Simulation summary

rhombohedral SbSiTe3 in R-3, No. 148, (0001) facet
functional: band alignment in G0W0 (on r2SCAN's bands)
surface ionization energy (G0W0): 5.28 eV
G0W0 electron affinity of the most stable surface: 4.27 eV

trigonal ordered GaP0.5As0.25Sb0.25 in P3m1, No. 156
functional: r2SCAN
lowest Γ-point phonon frequency excluding acoustic modes (imaginary reported as negative): 44.44 cm^-1

3R-AgRhO2
functional: r2SCAN
∂Eg/∂p: 4.2 meV/GPa
calculated slope of Eg versus the natural logarithm of volume: -0.68 eV
calculated slope of the minimum direct gap vs. ln(V/V0): -0.74 eV
bulk modulus B: 160 GPa

tetragonal Y4ZrN5 in I4/m, No. 87
functional: r2SCAN
ρ_calc: 6.13 g/cm^3
formation energy with respect to competing phases: 9 meV/atom
cohesive energy: 6.58 eV atom⁻¹
density of states at the Fermi level: 0.15 per eV per atom

cubic PrCd3 in Fm-3m, No. 225
functional: r2SCAN
shear modulus μ: 25 GPa
tensile modulus: 66 GPa

tetragonal CaBeSn2As4 in I-4, No. 82, temperature: 300, mass of: Ca, mass: 24.3
functional: Boltzmann equation in r2SCAN+rVV10, with Ca's mass set to 24.3
r2SCAN Boltzmann-transport lattice thermal conductivity κ_lat at 300 K, averaged over x, y and z, with the mass of one element artificially changed: 2.14 W/(m·K)
lattice thermal conductivity along the most conductive direction at 300 K (BTE, r2SCAN, atomic mass of one element changed): 2.31 W/(m·K)
lattice thermal conductivity along the least conductive direction at 300 K (BTE, r2SCAN, one element's atomic mass modified): 1.79 W/(m·K)
κ_lat anisotropy ratio (max/min) at 300 K from the r2SCAN phonon BTE with mass substitution on a single element: 1.29
direction-averaged κL at 300 K without isotope scattering (r2SCAN phonon BTE, modified atomic mass for one element): 2.15 W/(m·K)
average phonon linewidth-to-frequency ratio at 300 K from the r2SCAN Boltzmann transport equation with the mass of one element modified: 1.77 %

monoclinic Ti5O in C2/c, No. 15
functional: r2SCAN
electric field gradient Vzz at O: -0.33 ×10²¹ V/m²
EFG asymmetry parameter η at the O site: 0.94
absolute value of eQV_zz/h at the oxygen nucleus: 0.205 MHz
highest O NQR frequency: 0.055 MHz

monoclinic Na3NdY2S6 in C2/m, No. 12
functional: r2SCAN
remark: 4f levels left out
E_hull: 4 meV/atom
ρ_calc: 3.47 g/cm^3

KTi4N5 in R-3m
functional: r2SCAN
magnetization M: 0.0 μB/atom

BaRh4S8 in C2/m
functional: r2SCAN
DOS effective mass md* of the conduction band: 1.9 mₑ
Nc at 300 K: 6.8e+19 cm^-3
gap to the next-higher conduction band: 0.26 eV
effective mass of holes: 2.1 mₑ
valence-band density-of-states effective mass: 2.4 mₑ
Nv at 300 K: 9.1e+19 cm^-3

trigonal BaYOsO6 in P312, No. 149
functional: r2SCAN
magnetization M: 0.1 μB/atom

monoclinic Rb2NpO2F4 in C2/m, No. 12
functional: r2SCAN+U
mean atoms-in-molecules (AIM) basin volume for Rb: 25.1 Å³
mean atoms-in-molecules (AIM) basin volume for Np: 14.4 Å³
mean atoms-in-molecules (AIM) basin volume for O: 16.4 Å³
mean atoms-in-molecules (AIM) basin volume for F: 15.9 Å³